First-principles data

Na6SbAsO6 in Fmm2, calcium replacing sodium (CaNa) by the study of a defect in HSE06 (with r2SCAN's lattice and size correction) → defect's donor level by HSE06, below the conduction-band bottom 1.00 eV, defect's acceptor level by HSE06, above the valence-band top 3.75 eV, defect's deepest level by HSE06, from the nearer band edge 1.00 eV
β-TeO3, antimony replacing tellurium (SbTe) by the study of a defect in HSE06 (with r2SCAN's lattice and size correction) → defect's donor level by HSE06, below the conduction-band bottom 2.70 eV, defect's acceptor level by HSE06, above the valence-band top 0.82 eV, defect's deepest level by HSE06, from the nearer band edge 0.82 eV
Sc3GaO6 in R-3, oxygen-site vacancy (VO) by the study of a defect in HSE06 (on r2SCAN's structures) → defect's donor level by HSE06, below the conduction-band bottom 2.57 eV, defect's acceptor level by HSE06, above the valence-band top 5.47 eV, defect's deepest level by HSE06, from the nearer band edge 2.73 eV
MgB9N in R-3m, gold interstitial (Au_i) by a hydrogen-like model (on r2SCAN's band mass) (remark: a hydrogen-like estimate) → defect's donor level by HSE06, below the conduction-band bottom 0.03 eV, defect's deepest level by HSE06, from the nearer band edge 0.03 eV